Computed values

r²SCAN run on TlSr2LaO4 (space group P4/mmm) finished: net magnetic moment μ = 0.0 μ_B/atom